compound & space group & theory & remark & result \\
\hline
film of Co₂Si(100) (Pnma) on CuAlSe₂(101) (I-42d) & - & r2SCAN+rVV10 with HSE06 band edges & this method failed a lab check: a barrier's change between two metals on one substrate & Schottky barrier height for electrons 1.34 eV; Schottky barrier height for holes 0.97 eV \\
YAlSe₃ & Cmc2₁ & r2SCAN+rVV10 & - & highest phonon frequency ω_max 426 cm^-1; frequency of the uppermost LO branch as q → 0 426 cm^-1; first moment of the normalized phonon density of states 172 cm^-1; Debye temperature from the mean lattice vibrational frequency 330 K; maximum phonon gap 50 cm^-1; zero-point vibrational energy (ZPVE) 32.0 meV/atom \\
Bi2GeSe4 & R3m & HSE06+SOC & - & undoped electrical conductivity over relaxation time along the a axis at 300 K 1.6 ×10¹⁸ per Ω m s; undoped electrical conductivity over relaxation time along the a axis at 600 K 4.9 ×10¹⁸ per Ω m s; undoped electrical conductivity over relaxation time along the a axis at 900 K 8.7 ×10¹⁸ per Ω m s; intrinsic electrical conductivity in the c direction divided by the relaxation time at 300 K 0.70 ×10¹⁸ per Ω m s; intrinsic electrical conductivity in the c direction divided by the relaxation time at 600 K 1.6 ×10¹⁸ per Ω m s; intrinsic electrical conductivity in the c direction divided by the relaxation time at 900 K 2.5 ×10¹⁸ per Ω m s \\
NbNiZn & P-62m & r²SCAN & - & interband ε2 at 0.5 eV 38; interband ε2 at 0.75 eV 44; interband ε2 at 1 eV 39; interband ε2 at 1.25 eV 33; interband ε2 at 1.5 eV 35; interband ε2 at 2 eV 28 \\